r²SCAN predicts that Be4ReN5 (P21, #4) has a cell volume of 176.6 Å³ and a number of formula units Z of 2.
r²SCAN predicts that Pd5SnTe2 (I4/mmm, #139) has a cell volume of 317.1 Å³ and a number of atoms in the cell of 16.